- MnIrSb6 (C2/m): r2SCAN+rVV10 states at Fermi level with spin-orbit coupling 0.34 per eV per atom
- Na2Ti2As2O (I4/mmm): r2SCAN+rVV10 spin moment of Ti 0.47 μB